Calculated properties

1. Sr$_{3}$Au$_{2}$Zn$_{9}$ (space group Immm, orthorhombic): r2SCAN meta-GGA absorption of a small sphere in water (400 to 700 nm) 19 μm²/μm³, absorption of a small sphere in water (700 to 1350 nm) 4.0 μm²/μm³